Computed values

Task: estimate the DFT-r2SCAN result for Ag6Au5Sb in Immm, No. 71.
Answer: heat of formation -0.03 eV/atom

Task: estimate the PET-OMat-S (machine-learned potential) result for TaAgAl in Imma, No. 74.
Answer: heat of formation 0.02 eV/atom

Task: estimate the DFT-PBEsol result for Fe2Ga3 in P-3m1, No. 164.
Answer: heat of formation -0.17 eV/atom

Task: estimate the DFT-r2SCAN result for TcOF4 in C2/c (remark: doubtful: it includes the strain energy of another functional's geometry).
Answer: heat of formation -2.07 eV/atom